Computed values

[r2SCAN+rVV10] Sr(ClO2)2 in Ccce, No. 68: unit cell volume = 430.6 Å³, number of atoms in the cell = 28